Calculated properties

r²SCAN run on TaRu3 (P-6m2, hexagonal), for T = 600 K finished: median phonon group velocity (heat-carrying modes, κ_max direction) = 1.8 km/s, median relaxation time of heat-carrying phonons along the highest-κ direction = 3.1 ps